Q: What does r2SCAN give for orthorhombic SnZnTi₂ (space group No. 47)?
A: The volume of the conventional unit cell (4 atoms) is 68.53 Å³.

Task: estimate the r²SCANh result for tetragonal TaThNaO₅ (space group No. 129).
Answer: volume of the conventional unit cell 273.1 Å³ and number of atoms in the cell 16

Q: What does PBEsol give for tetragonal Zn₂Pd₅Pr (space group No. 139)?
A: The volume of the conventional unit cell (16 atoms) is 253.6 Å³.

Task: estimate the r2SCAN result for tetragonal Mn₂Na₂SbAs (space group No. 99).
Answer: volume of the conventional unit cell 135.4 Å³, number of atoms in the cell 6 and volume per atom 22.57 Å³